DFT results

We ran MACE-MPA-0 (machine-learned potential) on Mo2Pt4Ni3 (C2/m) and found that its cell volume (18 atoms) is 252.0 Å³ and its volume per atom is 14.00 Å³. When V5Si2N8 (P-6m2, #187) is calculated with r²SCAN, the volume of the conventional unit cell is 143.1 Å³ and the number of formula units Z is 1. We ran HSE06+D3 on UOF4 (uranium oxytetrafluoride) (Cmc2_1, #36) and found that its cell volume is 408.0 Å³, its number of atoms in the cell is 24 and its volume per atom is 17.00 Å³. We ran PET-OMat-S (machine-learned potential) on AuCuSn2 (P-6m2) and found that its conventional cell volume (Z = 2) is 172.8 Å³. We ran SevenNet-0 (machine-learned potential) on InLiO (P4/mmm, #123) and found that its cell volume V is 41.57 Å³ and its number of formula units Z is 1. When Ba4Mg3Au (P4/mmm) is calculated with r²SCAN, the volume of the unit cell is 311.1 Å³ and the number of formula units Z is 1. We ran GGA-PBEsol on BiRuO3 (R3m, #160) and found that its cell volume V (hexagonal axes) is 188.1 Å³ and its number of atoms in the cell is 15. We ran GGA-PBEsol on tetragonal BiOCl (P4/nmm) and found that its unit cell volume is 110.9 Å³, its number of atoms in the cell is 6 and its volume per atom is 18.48 Å³. When Zr3Cu2NiGa3 (P-62m) is calculated with HISS, the unit cell volume is 143.3 Å³, the number of formula units Z is 1 and the volume per atom is 15.92 Å³. We ran r2SCAN+D3(BJ) on V3TeSe5 (Cm, #8) and found that its volume of the unit cell (Z = 2) is 365.4 Å³ and its volume per atom is 20.30 Å³. We ran PET-OMAD-S (machine-learned potential) on KGeP (P6_3mc, #186) and found that its cell volume is 147.6 Å³, its number of formula units Z is 2 and its volume per atom is 24.60 Å³. When Y2InCu3O6 (C2/m, #12) is calculated with MACE-MPA-0 (machine-learned potential), the volume of the unit cell (Z = 2) is 371.1 Å³. We ran r2SCAN+D4 on SbOCl (antimonyl chloride) (P2_1/m, #11) and found that its cell volume V (6 atoms) is 134.3 Å³. We ran r²SCAN on Sr2InSbO6 (C2/m, #12) and found that its cell volume V is 267.8 Å³ and its number of formula units Z is 2. When Cu2ZnGeSe3Te (Amm2, #38) is calculated with PET-OMat-S (machine-learned potential), the conventional cell volume is 764.8 Å³, the number of formula units Z is 4 and the volume per atom is 23.90 Å³. When Ag8Cd (I4/mmm, #139) is calculated with r²SCAN, the unit cell volume is 316.5 Å³, the number of atoms in the cell is 18 and the volume per atom is 17.58 Å³. When MoIr (P4/mmm, #123) is calculated with r2SCAN+rVV10, the volume of the conventional unit cell is 29.29 Å³, the number of atoms in the cell is 2 and the volume per atom is 14.65 Å³. When Ca2Cu (I4/mmm, #139) is calculated with SevenNet-0 (machine-learned potential), the conventional cell volume (Z = 2) is 169.5 Å³ and the volume per atom is 28.25 Å³. We ran LDA on 1T-tin diselenide (remark: doubtful: it relaxed to a cell whose proportions differ from the given one's by over 8%) and found that its unit-cell volume is 74.56 Å³ and its number of formula units Z is 1. We ran GGA-PBEsol on SrAl2O4 (Ama2) and found that its conventional cell volume (Z = 4) is 387.5 Å³. We ran GGA-PBEsol on La3Lu3MoSb2 (P-62m, #189) and found that its unit-cell volume is 253.3 Å³ and its number of atoms in the cell is 9. When C3F6 (P-1, #2) is calculated with r2SCAN+D3(BJ), the cell volume V (Z = 2) is 222.1 Å³. We ran r²SCAN on V3FeN (Cmcm, #63) and found that its unit-cell volume is 218.1 Å³, its number of atoms in the cell is 20 and its volume per atom is 10.91 Å³. We ran r2SCAN+U on Fe4O5 (P1, #1) and found that its cell volume is 199.6 Å³ and its number of atoms in the cell is 18.